{"compound": "SrLaAgSi₃", "space_group": "Fmmm", "method": "DFT-r2SCAN", "Drude plasma energy ħΩ_p [eV]": 2.84, "rms Fermi velocity ⟨v_F²⟩^(1/2) [×10⁵ m/s]": 3.91, "ρ·λ [×10⁻¹⁶ Ω m²]": 25.7, "smallest intraband plasma frequency [eV]": 2.07, "plasma frequency along the direction where it is highest [eV]": 3.26, "figure of merit ρλ along the optimal transport axis [×10⁻¹⁶ Ω m²]": 19.6}
{"compound": "Ni2AuTe3", "space_group": "P-3m1", "method": "DFT-r2SCAN", "mean atomic volume [Å^3/atom]": 21}